Computed values

At the r²SCAN level, the (112) surface of CaCoPt4AuSn (P4/mmm) (remark: on (112), O next to Ca, H to Pt) shows an Ea(H2O* dissociation, r2SCAN) of 0.77 eV and a H2O dissociation TS energy (r2SCAN) of -0.08 eV.